Computed values

DFT-r2SCAN predicts that SrAl2Si2 (Pnma) has an E_hull of 31 meV per atom, an E_coh of 3.99 eV/atom, a total DOS at the Fermi energy of 0.06 per eV per atom, an unrenormalised electronic heat capacity coefficient of 0.70 mJ/(mol K²) and a density of 2.95 g cm⁻³.
PBEsol+DMFT gives Ir3Ni4 (I4/mmm, no. 139) an electronic specific heat coefficient of 38.409 mJ/(mol K²).
PBEsol+DMFT predicts that Ag2Co5 (I4/mmm) has an electronic specific heat coefficient of 150.08 mJ/(mol K²).
PBEsol+DMFT gives Mg3Sc4Ru (P4/mmm, no. 123) an electronic specific heat coefficient of 14.400 mJ/(mol K²).